Computed values

crystal	symmetry	case	functional	remark	result
CuRuF6	#2	at a temperature of 600 K	r2SCAN meta-GGA	-	median heat-carrier speed in the most thermally conductive direction 2.5 km s⁻¹; median lifetime of phonons carrying heat along the best-conducting direction 2.7 ps
Al/Ga2AsP (001) stack	-	-	r2SCAN with HSE06 band edges	this method failed a lab check: a barrier's change between two contacts on one III–V crystal; this method failed a lab check: a barrier's change between two nitrides or other such compounds on Si or Ge	n-type Schottky barrier height 1.04 eV
a-(HfO2)0.702(La2O3)0.19(SrO)0.107	-	-	r2SCAN+rVV10	a learned potential made the glass; this method failed its lab check; its conductivities tend to be low	vibrational thermal conductivity at 100 K in the Allen–Feldman model 0.401 W/m·K; vibrational thermal conductivity at 150 K in the Allen–Feldman model 0.535 W/m·K; vibrational thermal conductivity at 200 K in the Allen–Feldman model 0.630 W/m·K; vibrational thermal conductivity at 250 K in the Allen–Feldman model 0.696 W/m·K; vibrational thermal conductivity at 400 K in the Allen–Feldman model 0.796 W/m·K; vibrational thermal conductivity at 500 K in the Allen–Feldman model 0.826 W/m·K
La2OS2	#62	-	r2SCAN meta-GGA	-	E_hull 8 meV/atom; atomisation energy per atom 6.31 eV per atom; density ρ 5.09 g/cm^3
Mg2CoV2O8	#64	at a temperature of 600 K	r2SCAN+U	-	lattice thermal conductivity along the a axis 4.3 W/m·K; lattice thermal conductivity κl in the b direction 3.7 W/m·K; phonon thermal conductivity parallel to c 4.2 W/m·K
ZrMo2/GaP (100) stack	-	-	r2SCAN meta-GGA	-	areal energy density of the interface -0.47 J/m²
Si3GeO8	P-4	-	HSE06 hybrid DFT	doubtful: it includes the strain energy of another functional's geometry	mixing energy relative to SiO2 and GeO2 in the I-42d structure 9.388 meV/atom
CaFeCmHfO6	#216	-	HSE06 hybrid DFT	-	calculated smallest valence-to-conduction band separation at the same k-point 3.73 eV; calculated Eg (with SOC) 3.46 eV
Pm-3m TbMg(100) on Pmn21 Cu2CdSiS4(010)	-	-	r2SCAN+rVV10	-	shortest distance across the interface 2.44 Å; dipole potential step across the interface -1.81 eV
GdCoAl4Si2	#123	-	r2SCAN meta-GGA	-	Gd 5d contribution to N(EF) in states per eV per Gd atom 0.30; Gd 4f contribution to N(EF) in states per eV per Gd atom 0.088; Co 3d contribution to N(EF) in states per eV per Co atom 0.12; Al 3p contribution to N(EF) in states per eV per Al atom 0.14; Si 3p contribution to N(EF) in states per eV per Si atom 0.17
SiO2 with a Zr3Nb metal gate	-	-	r2SCAN meta-GGA	a learned potential made the glass	EWF 3.61 eV; vacuum work function of the separated metal slab 3.35 eV; ideal work of separation with unrelaxed surfaces 3.11 J/m²
SmSF	#129	-	r2SCAN with spin–orbit coupling	-	S_undoped(900 K) with DOS scattering -845 μV K⁻¹
NbFeP2	#62	-	r2SCAN meta-GGA	-	Curie point Tc 497 K; mean-field ordering temperature 778 K; Weiss temperature θW 778 K; bandwidth of spin-wave excitations 358 meV
Ba2IrCu	#160	-	r2SCAN+rVV10	-	density of states at the Fermi level with spin-orbit coupling 0.41 per eV per atom
Ba3Rh2RuO9	#160	(0001) face, terminated by a half-occupied layer of Rh over 3 O	r2SCAN meta-GGA	-	vacuum work function 3.68 eV
olivine MgCoSiO4	-	-	r2SCAN+U and HSE06	-	highest LO frequency of the IR-active modes 1063 cm^-1
Gd2O2(SeO4)	#121	-	r2SCAN meta-GGA	-	maximum sphere-projected spin moment 6.86 μB; splitting between spin-up and spin-down bands averaged over the top 1 eV of filled states 0.026 eV; average spin splitting in the lowest 1 eV of unoccupied states 0.018 eV; stabilization energy of the best altermagnetic state over the best competing magnetic state 0.0 meV per magnetic atom
SrNbVO6	P-1	-	r2SCAN meta-GGA	-	density ρ 4.30 g/cm^3; energy relative to competing phases 9 meV/atom; atomisation energy per atom 6.30 eV per atom
ZnBeS2	#8	-	r2SCAN meta-GGA	-	V/N 16.9 Å³/atom
ZrNb2H6	#71	-	r2SCAN+rVV10	-	spin polarization of the current (negative for minority spin) 0.00 %; root-mean-square band velocity at EF 4.56 10⁵ m/s; lowest plasma frequency ωp along any direction 3.83 eV; resistivity × mean free path (ρλ) 13.8 10⁻¹⁶ Ω m²; ρ0λ along the optimal transport axis 12.8 10⁻¹⁶ Ω m²; highest ρλ among the transport axes 16.0 10⁻¹⁶ Ω m²
CaYIrGe2	C2/m	-	r2SCAN meta-GGA	-	density of states at the Fermi level with spin-orbit coupling 0.37 per eV per atom
Pd9Au2Bi	P4/mmm	-	r2SCAN meta-GGA	-	mean atoms-in-molecules (AIM) charge on Pd -0.05 e; mean atoms-in-molecules (AIM) charge on Au -0.16 e; mean atoms-in-molecules (AIM) charge on Bi 0.73 e
tetragonal BaCu2O2 (101)/hexagonal BN (0001)	-	-	r2SCAN+rVV10	-	ideal work of separation 0.315 J/m²; shortest distance across the interface 3.19 Å; dipole potential step across the interface -0.0280 eV
PtCu2Zn	#123	-	r2SCAN meta-GGA	-	plasma energy ħω_p 6.64 eV; √⟨v_F²⟩ 10.7 ×10⁵ m/s; bulk resistivity × electron mean free path 12.4 ×10⁻¹⁶ Ω m²; lowest free-carrier plasma energy 4.89 eV; largest principal plasma frequency 7.36 eV; ρλ along the most favorable axis 10.4 ×10⁻¹⁶ Ω m²
LiReO2F4	#113	-	r2SCAN+rVV10	has imaginary modes	most imaginary phonon frequency -29 cm^-1; ω_max 1064 cm^-1
HfP2O7	Pnnm	-	r2SCAN meta-GGA	-	5d-projected electron count per Hf site in the occupied bands 1.7; barycentre of the filled part of the Hf 5d band referenced to the valence band edge Ev -4.14 eV; 3p-projected electron count per P site in the occupied bands 1.0; barycentre of the filled part of the P 3p band referenced to the valence band edge Ev -5.50 eV; 2p-projected electron count per O site in the occupied bands 5.0; barycentre of the filled part of the O 2p band referenced to the valence band edge Ev -2.94 eV
amorphous Sn52Ge28W20 oxide	-	-	r2SCAN+rVV10	a learned potential made the glass	300 K min. thermal conductivity (Cahill-Pohl) 0.80 W/m·K; high-temperature amorphous limit of thermal conductivity (Cahill–Pohl) 0.86 W/m·K; longitudinal acoustic velocity 4.21 km s⁻¹; shear wave velocity 2.34 km s⁻¹
SnGe	#216	-	HSE06 hybrid DFT	-	calculated Eg (with SOC) 0.00 eV
Rb4Pa3PuSe8	R-3m	-	r2SCAN+rVV10	-	calculated Eg (with SOC) 0.00 eV
B4C	Cm	N on C's site, site 2a at 0.57 0 0.92	r2SCAN with HSE06 band edges	-	ZPL (h⁺ capture at q = -1) 2.33 eV; mean energy of the phonons coupled to hole capture by a centre of charge -1 83 meV; emission maximum assuming radiative hole capture by a center of charge -1 1.78 eV; emission FWHM at 300 K for hole capture in charge state -1 0.52 eV
orthorhombic P (010) on orthorhombic Bi2SiO5 (110)	-	-	r2SCAN+rVV10 with HSE06 band edges	-	hole barrier from the film into the substrate 1.85 eV; electron barrier from the substrate into the film -1.49 eV
CoPSe	#14	hole transport	r2SCAN with spin–orbit coupling	The undoped crystal's own electrons and holes change the coefficient by 10 μV/K or more up to 10¹⁹ per cm³ at 600 K and up to 10²⁰ at 900 K, and the second set's often at heavier doping and lower temperature too. Those values hang on the gap, and on giving electrons and holes the same relaxation time. r2SCAN usually makes a gap too narrow. HSE06 gives these bands a gap of 0.92 eV	Seebeck coefficient α for a doping density of 1e+18/cm³ at 600 K 160 μV K⁻¹; Seebeck coefficient α for a doping density of 1e+19/cm³ at 600 K 253 μV K⁻¹; Seebeck coefficient α for a doping density of 1e+20/cm³ at 600 K 155 μV K⁻¹; Seebeck coefficient α for a doping density of 1e+21/cm³ at 600 K 43 μV K⁻¹